Calculated properties

With r2SCAN, we obtain for orthorhombic NaB13C2 in Imma, No. 74 an energy above hull of 0.0 meV/atom, a cohesive energy of 6.24 eV/atom and a density of 2.50 g/cm³.
With r2SCAN, we obtain for AlPSeS3 in P1 an energy above hull of 20 meV/atom, a cohesive energy of 3.69 eV/atom and a density of 2.71 g/cm³.
With r2SCAN+rVV10, we obtain for trigonal Cs3Pb2CdBr9 in P-3m1, No. 164 an energy above hull of 27 meV/atom, a cohesive energy of 3.01 eV/atom, a density of 4.79 g/cm³ and a formation energy with spin-orbit coupling of -1.429 eV/atom.
Calculations on CaAgCuF6 in P-31c with r2SCAN yield an energy above hull of 65 meV/atom, a cohesive energy of 3.99 eV/atom and a density of 4.34 g/cm³.
With r2SCAN, we obtain for triclinic Hf2ON2 in P1, No. 1 an energy above hull of 1 meV/atom, a cohesive energy of 7.50 eV/atom, a density of 10.49 g/cm³ and a formation energy with spin-orbit coupling of -2.462 eV/atom.
Calculations on hexagonal Na3Ca4(PO4)3(TeO3) in P63, No. 173 with r2SCAN yield an energy above hull of 0.0 meV/atom, a cohesive energy of 5.30 eV/atom, a density of 3.34 g/cm³ and a formation energy with spin-orbit coupling of -2.732 eV/atom.
Calculations on orthorhombic Tl3Cd2I7 in Pbam, No. 55 with r2SCAN+rVV10 yield an energy above hull of 12 meV/atom, a cohesive energy of 2.37 eV/atom, a density of 6.30 g/cm³ and a formation energy with spin-orbit coupling of -0.665 eV/atom.
Calculations on rhombohedral SmBiNi2O6 in R3, No. 146 with r2SCAN+U (remark: 4f levels left out) yield an energy above hull of 41 meV/atom, a density of 7.86 g/cm³, a net moment without 4f moments of 0.00 μB per formula unit and a formation energy with spin-orbit coupling of -1.779 eV/atom.
Calculations on orthorhombic NaCu3O2 in Ibam, No. 72 with r2SCAN yield an energy above hull of 61 meV/atom, a cohesive energy of 3.85 eV/atom and a density of 5.35 g/cm³.
Calculations on orthorhombic LiNp2MoO8 in Cmmm, No. 65 with r2SCAN yield an energy above hull of 159 meV/atom, a cohesive energy of 5.98 eV/atom, a density of 7.32 g/cm³ and a formation energy with spin-orbit coupling of -2.752 eV/atom.
Calculations on trigonal KPaPd2Sb2 in P-3m1, No. 164 with r2SCAN+rVV10 yield an energy above hull of 14 meV/atom, a cohesive energy of 4.39 eV/atom, a density of 7.70 g/cm³ and a formation energy with spin-orbit coupling of -0.694 eV/atom.
With r2SCAN, we obtain for triclinic RbMn5S8 in P1, No. 1 an energy above hull of 14 meV/atom, a cohesive energy of 3.89 eV/atom and a density of 3.66 g/cm³.
With r2SCAN+U, we obtain for monoclinic Ba3CuRu2O9 in C2/m, No. 12 an energy above hull of 14 meV/atom and a density of 6.94 g/cm³.
With r2SCAN+rVV10, we obtain for Ba3AsN in P63/mmc an energy above hull of 0.0 meV/atom, a cohesive energy of 3.98 eV/atom and a density of 5.58 g/cm³.
Calculations on tetragonal LiCaAl3N4 in I41/a, No. 88 with r2SCAN yield an energy above hull of 11 meV/atom, a cohesive energy of 5.13 eV/atom and a density of 3.07 g/cm³.
Calculations on cubic C3H3MnNaO6 in P213, No. 198 with r2SCAN+U+rVV10 yield an energy above hull of 138 meV/atom and a density of 1.90 g/cm³.
Calculations on parageorgbokiite (Cu5O2(SeO3)2Cl2) with r2SCAN yield an energy above hull of 0.0 meV/atom, a cohesive energy of 3.73 eV/atom and a density of 4.62 g/cm³.
With r2SCAN, we obtain for monoclinic Ra2AlH7 in C2/c, No. 15 an energy above hull of 0.0 meV/atom, a cohesive energy of 2.76 eV/atom, a density of 5.26 g/cm³ and a formation energy with spin-orbit coupling of -0.476 eV/atom.
Calculations on rhombohedral UNpO4 in R-3m, No. 166 with r2SCAN+U yield an energy above hull of 7 meV/atom and a density of 11.04 g/cm³.
Calculations on monoclinic C7H4BClF3KO in P21/c, No. 14 with r2SCAN+rVV10 yield an energy above hull of 260 meV/atom, a cohesive energy of 5.23 eV/atom and a density of 1.88 g/cm³.
With r2SCAN+rVV10, we obtain for monoclinic Cs2Li2PaSe4 in C2/m, No. 12 an energy above hull of 0.0 meV/atom, a cohesive energy of 4.11 eV/atom, a density of 5.19 g/cm³ and a formation energy with spin-orbit coupling of -1.608 eV/atom.
With r2SCAN+U, we obtain for orthorhombic Na2CoGeO4 in Pmn21, No. 31 an energy above hull of 28 meV/atom and a density of 3.77 g/cm³.
Calculations on monoclinic Sr3Ge2P4 in P21/c, No. 14 with r2SCAN+rVV10 yield an energy above hull of 0.0 meV/atom, a cohesive energy of 4.09 eV/atom and a density of 3.90 g/cm³.
Calculations on tetragonal CsMg4SbAs2 in P4/mmm, No. 123 with r2SCAN+rVV10 yield an energy above hull of 31 meV/atom, a cohesive energy of 2.86 eV/atom, a density of 3.67 g/cm³ and a formation energy with spin-orbit coupling of -0.740 eV/atom.